DFT results

- LiAgHgI4 (I-4): r2SCAN optical dielectric constant calculated with r2SCAN 4.57
- Tl2BiF5 (P2_1/m): r2SCAN optical dielectric constant calculated with r2SCAN 3.40